Computed values

* tetragonal HfMoZnZr in P4mm, No. 99, (110)-oriented surface, 7.1 Å thick layer: HSE12+SOC (remark: doubtful) mean density of states in a window of roughly ±0.2 eV centred on EF 0.685 states/eV per atom
* I-43d Y2C3(110) on Pm-3m Ca3PN(110): r2SCAN+rVV10 with HSE06 band edges (remark: this method failed a lab check: a barrier's change between two metals on one substrate) φBn 0.79 eV, φBp 0.82 eV
* monoclinic C16H10Se4 in P21/c, No. 14: r2SCAN+rVV10 electron occupation of the 2p subshell per carbon atom 3.0, electron occupation of the 1s subshell per hydrogen atom 0.7, H 1s-band center vs. VBM (occupied states) -6.91 eV, electron occupation of the 4p subshell per selenium atom 4.0, Se 4p-band center vs. VBM (occupied states) -3.91 eV
* SrMg2Au2Si2 in R-3m: HSE06 hybrid DFT mean density of states in a window of roughly ±0.2 eV centred on EF 0.174 states/eV per atom
* film of hexagonal LiPd (10-10) on tetragonal PbTiO3 (100): r2SCAN+rVV10 (remark: this method failed a lab check: work of separation) work of separation 1.87 J m-2
* trigonal Mo3N48W28 in P31m, No. 157: r2SCAN meta-GGA (remark: the magnetic order is undecided) maximum local magnetic moment 0.11 Bohr magnetons, μ_0M_s 0.02 T, absolute spin polarisation at the Fermi level 34 %, energy of the lowest non-ferromagnetic order relative to the ferromagnetic state 2 meV per magnetic atom
* triclinic As26Ga27N in P1, No. 1, (10-1)-oriented surface, outermost layer Ga8As9, subsurface Ga, from the bulk band edges: r2SCAN meta-GGA valence band maximum below the vacuum level 5.14 eV
* L12 NbZn3 in Pm-3m, No. 221, (110)-oriented surface, outermost layer a half layer of Zn, subsurface NbZn: r2SCAN meta-GGA surface formation energy 2.15 J m-2